First-principles data

Calculations on AgBS₂ (I-42d) with ensemble Monte Carlo (on r²SCAN's valleys corrected by HSE06) yield an electron ⟨v⟩ over the first 50 nm travelled at F = 100 kV/cm of 1.81 10⁷ cm/s and an electron drift velocity under an applied field of 100 kV/cm of 1.62 10⁷ cm/s.